formula  symmetry  theory  reflectivity for light of wavelength 450 nm [%]  reflectivity for light of wavelength 550 nm [%]  reflectivity for light of wavelength 633 nm [%]  reflectivity for light of wavelength 650 nm [%]
tetragonal LaYbSn  I4/mmm  r²SCAN  47  47  51  51
Y2Pd3PtAl4  P-4m2  r²SCAN  44  58  71  72
tetragonal NbAuBi  I4/mmm  r²SCAN  52  49  48  48
tetragonal La$_2$Pd$_4$CuSn$_3$  P$\bar{4}$m2  r²SCAN  38  52  49  49
orthorhombic HfNiPdPt  Pmmm  r²SCAN  61  60  61  62
tetragonal La$_2$ScIr$_4$As$_3$  P$\bar{4}$m2  r²SCAN  48  42  46  46
hexagonal Hf$_2$Mo$_3$Si  P6$_3$/mmc  r²SCAN  59  57  59  59
tetragonal BaRu$_2$Ge$_2$  I4/mmm  r²SCAN  40  41  38  38
Sr3Pd4Ge4  Immm  r²SCAN  44  55  55  55
La2Pd4GaP3  P-4m2  r²SCAN  41  38  48  50
RhPd2Zn3Ga3  P-62m  r²SCAN  50  60  59  60
rhombohedral La$_4$MgAl$_2$  R$\bar{3}$m  r²SCAN  60  56  54  54
tetragonal Ti$_3$VCo$_2$  P4/mmm  r²SCAN  53  52  52  53
tetragonal YIrB$_4$  I4/mmm  r²SCAN  45  44  42  42
cubic CuPd$_5$Se$_8$  F$\bar{4}$3m  r²SCAN  55  59  58  59
BaMg2CoH8  P-3m1  r²SCAN  7  5  10  11